We ran r2SCAN+U on Ag$_2$NiMnO$_4$ (silver nickel manganese oxide) (P2/m, no. 10) and found that its one-dimensional r.m.s. amplitude of vibration of silver atoms at 0 K is 0.039 Å, its one-dimensional r.m.s. amplitude of vibration of nickel atoms at 0 K is 0.038 Å, its one-dimensional r.m.s. amplitude of vibration of manganese atoms at 0 K is 0.035 Å and its one-dimensional r.m.s. amplitude of vibration of oxygen atoms at 0 K is 0.052 Å.

We ran r²SCAN on Sr3P3N7 (P2/c) and found that its one-dimensional r.m.s. amplitude of vibration of strontium atoms at 0 K is 0.041 Å, its one-dimensional r.m.s. amplitude of vibration of phosphorus atoms at 0 K is 0.038 Å and its one-dimensional r.m.s. amplitude of vibration of nitrogen atoms at 0 K is 0.055 Å.

We ran r²SCAN on Cu$_2$ScO$_4$ (copper scandium oxide) (I4$_1$/a, no. 88) and found that its one-dimensional r.m.s. amplitude of vibration of copper atoms at 0 K is 0.037 Å, its one-dimensional r.m.s. amplitude of vibration of scandium atoms at 0 K is 0.042 Å and its one-dimensional r.m.s. amplitude of vibration of oxygen atoms at 0 K is 0.053 Å.

We ran r2SCAN+rVV10 on AgIn$_5$Se$_4$S$_4$ (P$\bar{4}$2m, no. 111) and found that its one-dimensional r.m.s. amplitude of vibration of silver atoms at 0 K is 0.056 Å, its one-dimensional r.m.s. amplitude of vibration of indium atoms at 0 K is 0.043 Å, its one-dimensional r.m.s. amplitude of vibration of selenium atoms at 0 K is 0.047 Å and its one-dimensional r.m.s. amplitude of vibration of sulfur atoms at 0 K is 0.054 Å.

When Bi$_4$SnSe$_7$ (bismuth tin selenide) (P$\bar{3}$m1, no. 164) is calculated with r2SCAN+rVV10, the one-dimensional r.m.s. amplitude of vibration of bismuth atoms at 0 K is 0.037 Å, the one-dimensional r.m.s. amplitude of vibration of tin atoms at 0 K is 0.045 Å and the one-dimensional r.m.s. amplitude of vibration of selenium atoms at 0 K is 0.045 Å.

We ran r²SCAN on melilite-type Dy$_2$Be$_2$GeO$_7$ and found that its one-dimensional r.m.s. amplitude of vibration of dysprosium atoms at 0 K is 0.030 Å, its one-dimensional r.m.s. amplitude of vibration of beryllium atoms at 0 K is 0.057 Å, its one-dimensional r.m.s. amplitude of vibration of germanium atoms at 0 K is 0.033 Å and its one-dimensional r.m.s. amplitude of vibration of oxygen atoms at 0 K is 0.053 Å.

When Ba2ScRuO6 (Fm-3m) is calculated with r²SCAN, the one-dimensional r.m.s. amplitude of vibration of barium atoms at 0 K is 0.034 Å, the one-dimensional r.m.s. amplitude of vibration of scandium atoms at 0 K is 0.040 Å, the one-dimensional r.m.s. amplitude of vibration of ruthenium atoms at 0 K is 0.028 Å and the one-dimensional r.m.s. amplitude of vibration of oxygen atoms at 0 K is 0.057 Å.

We ran r²SCAN on the Sc-Nb-Pd-Sn compound ScNbPd$_2$Sn$_2$ (Pmn2$_1$, no. 31) and found that its one-dimensional r.m.s. amplitude of vibration of scandium atoms at 0 K is 0.044 Å, its one-dimensional r.m.s. amplitude of vibration of niobium atoms at 0 K is 0.034 Å, its one-dimensional r.m.s. amplitude of vibration of palladium atoms at 0 K is 0.035 Å and its one-dimensional r.m.s. amplitude of vibration of tin atoms at 0 K is 0.034 Å.

When Zn2Sc2O5 (R3m) is calculated with r²SCAN, the one-dimensional r.m.s. amplitude of vibration of zinc atoms at 0 K is 0.043 Å, the one-dimensional r.m.s. amplitude of vibration of scandium atoms at 0 K is 0.043 Å and the one-dimensional r.m.s. amplitude of vibration of oxygen atoms at 0 K is 0.055 Å.

We ran r²SCAN on RaN$_2$ (radium nitride) (C2/c, no. 15) and found that its one-dimensional r.m.s. amplitude of vibration of radium atoms at 0 K is 0.034 Å and its one-dimensional r.m.s. amplitude of vibration of nitrogen atoms at 0 K is 0.066 Å.

When YCoGe (yttrium cobalt germanide) (Pnma, no. 62) is calculated with r²SCAN, the one-dimensional r.m.s. amplitude of vibration of yttrium atoms at 0 K is 0.038 Å, the one-dimensional r.m.s. amplitude of vibration of cobalt atoms at 0 K is 0.044 Å and the one-dimensional r.m.s. amplitude of vibration of germanium atoms at 0 K is 0.039 Å.

We ran r²SCAN on RbIn(SeO4)2 (R-3) and found that its one-dimensional r.m.s. amplitude of vibration of rubidium atoms at 0 K is 0.058 Å, its one-dimensional r.m.s. amplitude of vibration of indium atoms at 0 K is 0.038 Å, its one-dimensional r.m.s. amplitude of vibration of selenium atoms at 0 K is 0.039 Å and its one-dimensional r.m.s. amplitude of vibration of oxygen atoms at 0 K is 0.067 Å.

When NiRhP (nickel rhodium phosphide) (P4/nmm, no. 129) is calculated with r²SCAN, the one-dimensional r.m.s. amplitude of vibration of nickel atoms at 0 K is 0.039 Å, the one-dimensional r.m.s. amplitude of vibration of rhodium atoms at 0 K is 0.036 Å and the one-dimensional r.m.s. amplitude of vibration of phosphorus atoms at 0 K is 0.044 Å.

We ran r²SCAN on Al2CO (Pna21) and found that its one-dimensional r.m.s. amplitude of vibration of aluminum atoms at 0 K is 0.045 Å, its one-dimensional r.m.s. amplitude of vibration of carbon atoms at 0 K is 0.051 Å and its one-dimensional r.m.s. amplitude of vibration of oxygen atoms at 0 K is 0.051 Å.

We ran r²SCAN on YCuO$_3$ (yttrium copper oxide) (Pnma, no. 62) and found that its one-dimensional r.m.s. amplitude of vibration of yttrium atoms at 0 K is 0.035 Å, its one-dimensional r.m.s. amplitude of vibration of copper atoms at 0 K is 0.037 Å and its one-dimensional r.m.s. amplitude of vibration of oxygen atoms at 0 K is 0.054 Å.

When AlP (aluminum phosphide) (P4$_2$/mnm, no. 136) is calculated with r²SCAN, the one-dimensional r.m.s. amplitude of vibration of aluminum atoms at 0 K is 0.052 Å and the one-dimensional r.m.s. amplitude of vibration of phosphorus atoms at 0 K is 0.050 Å.

We ran r2SCAN+rVV10 on Ta$_2$Se (tantalum selenide) (P4/nmm, no. 129) and found that its one-dimensional r.m.s. amplitude of vibration of tantalum atoms at 0 K is 0.028 Å and its one-dimensional r.m.s. amplitude of vibration of selenium atoms at 0 K is 0.038 Å.

We ran r²SCAN on Zn$_2$GeSiN$_4$ (I$\bar{4}$2m, no. 121) and found that its one-dimensional r.m.s. amplitude of vibration of zinc atoms at 0 K is 0.039 Å, its one-dimensional r.m.s. amplitude of vibration of germanium atoms at 0 K is 0.033 Å, its one-dimensional r.m.s. amplitude of vibration of silicon atoms at 0 K is 0.039 Å and its one-dimensional r.m.s. amplitude of vibration of nitrogen atoms at 0 K is 0.048 Å.

When La$_3$CuSiSe$_7$ (P6$_3$, no. 173) is calculated with r2SCAN+rVV10, the one-dimensional r.m.s. amplitude of vibration of lanthanum atoms at 0 K is 0.037 Å, the one-dimensional r.m.s. amplitude of vibration of copper atoms at 0 K is 0.052 Å, the one-dimensional r.m.s. amplitude of vibration of silicon atoms at 0 K is 0.048 Å and the one-dimensional r.m.s. amplitude of vibration of selenium atoms at 0 K is 0.043 Å.

When BaSrAg2S2F2 (P4mm) is calculated with r²SCAN, the one-dimensional r.m.s. amplitude of vibration of silver atoms at 0 K is 0.052 Å, the one-dimensional r.m.s. amplitude of vibration of barium atoms at 0 K is 0.038 Å, the one-dimensional r.m.s. amplitude of vibration of strontium atoms at 0 K is 0.043 Å, the one-dimensional r.m.s. amplitude of vibration of sulfur atoms at 0 K is 0.055 Å and the one-dimensional r.m.s. amplitude of vibration of fluorine atoms at 0 K is 0.064 Å.

We ran r²SCAN on Dy$_3$TaO$_7$ (dysprosium tantalum oxide) (C222$_1$, no. 20) and found that its one-dimensional r.m.s. amplitude of vibration of dysprosium atoms at 0 K is 0.031 Å, its one-dimensional r.m.s. amplitude of vibration of tantalum atoms at 0 K is 0.027 Å and its one-dimensional r.m.s. amplitude of vibration of oxygen atoms at 0 K is 0.057 Å.

When Sr$_6$Co(CN$_2$)$_2$N$_3$ (P2$_1$2$_1$2, no. 18) is calculated with r²SCAN, the one-dimensional r.m.s. amplitude of vibration of strontium atoms at 0 K is 0.042 Å, the one-dimensional r.m.s. amplitude of vibration of cobalt atoms at 0 K is 0.043 Å, the one-dimensional r.m.s. amplitude of vibration of carbon atoms at 0 K is 0.060 Å and the one-dimensional r.m.s. amplitude of vibration of nitrogen atoms at 0 K is 0.068 Å.

We ran r²SCAN on K$_3$(CO$_3$)F (R$\bar{3}$c, no. 167) and found that its one-dimensional r.m.s. amplitude of vibration of potassium atoms at 0 K is 0.062 Å, its one-dimensional r.m.s. amplitude of vibration of carbon atoms at 0 K is 0.060 Å, its one-dimensional r.m.s. amplitude of vibration of oxygen atoms at 0 K is 0.075 Å and its one-dimensional r.m.s. amplitude of vibration of fluorine atoms at 0 K is 0.068 Å.

We ran r²SCAN on hcp Re (P6$_3$/mmc, no. 194) and found that its one-dimensional r.m.s. amplitude of vibration of rhenium atoms at 0 K is 0.027 Å.

When MgTe (magnesium telluride) (R$\bar{3}$m, no. 166) is calculated with r2SCAN+rVV10, the one-dimensional r.m.s. amplitude of vibration of magnesium atoms at 0 K is 0.063 Å and the one-dimensional r.m.s. amplitude of vibration of tellurium atoms at 0 K is 0.045 Å.

When In7RhGeO8 (F-43m) is calculated with r²SCAN, the one-dimensional r.m.s. amplitude of vibration of indium atoms at 0 K is 0.037 Å, the one-dimensional r.m.s. amplitude of vibration of rhodium atoms at 0 K is 0.031 Å, the one-dimensional r.m.s. amplitude of vibration of germanium atoms at 0 K is 0.035 Å and the one-dimensional r.m.s. amplitude of vibration of oxygen atoms at 0 K is 0.056 Å.

When Ba$_3$CuPtO$_6$ (barium copper platinum oxide) (C2/c, no. 15) is calculated with r²SCAN, the one-dimensional r.m.s. amplitude of vibration of barium atoms at 0 K is 0.036 Å, the one-dimensional r.m.s. amplitude of vibration of copper atoms at 0 K is 0.041 Å, the one-dimensional r.m.s. amplitude of vibration of platinum atoms at 0 K is 0.026 Å and the one-dimensional r.m.s. amplitude of vibration of oxygen atoms at 0 K is 0.058 Å.

When CaZnNiF$_6$ (calcium zinc nickel fluoride) (P4$_2$nm, no. 102) is calculated with r2SCAN+U, the one-dimensional r.m.s. amplitude of vibration of calcium atoms at 0 K is 0.049 Å, the one-dimensional r.m.s. amplitude of vibration of zinc atoms at 0 K is 0.043 Å, the one-dimensional r.m.s. amplitude of vibration of nickel atoms at 0 K is 0.041 Å and the one-dimensional r.m.s. amplitude of vibration of fluorine atoms at 0 K is 0.065 Å.

When Ru3IrO8 (Immm) is calculated with r²SCAN, the one-dimensional r.m.s. amplitude of vibration of ruthenium atoms at 0 K is 0.028 Å, the one-dimensional r.m.s. amplitude of vibration of iridium atoms at 0 K is 0.023 Å and the one-dimensional r.m.s. amplitude of vibration of oxygen atoms at 0 K is 0.049 Å.

We ran r²SCAN on 6H-BaRuO$_3$ and found that its one-dimensional r.m.s. amplitude of vibration of barium atoms at 0 K is 0.036 Å, its one-dimensional r.m.s. amplitude of vibration of ruthenium atoms at 0 K is 0.030 Å and its one-dimensional r.m.s. amplitude of vibration of oxygen atoms at 0 K is 0.062 Å.

When CaInBr3 (Cmcm) is calculated with r2SCAN+rVV10, the one-dimensional r.m.s. amplitude of vibration of calcium atoms at 0 K is 0.056 Å, the one-dimensional r.m.s. amplitude of vibration of indium atoms at 0 K is 0.063 Å and the one-dimensional r.m.s. amplitude of vibration of bromine atoms at 0 K is 0.056 Å.

We ran r2SCAN+rVV10 on BaSrAgSb (barium strontium silver antimonide) (F$\bar{4}$3m, no. 216) and found that its one-dimensional r.m.s. amplitude of vibration of barium atoms at 0 K is 0.042 Å, its one-dimensional r.m.s. amplitude of vibration of strontium atoms at 0 K is 0.049 Å, its one-dimensional r.m.s. amplitude of vibration of silver atoms at 0 K is 0.057 Å and its one-dimensional r.m.s. amplitude of vibration of antimony atoms at 0 K is 0.043 Å.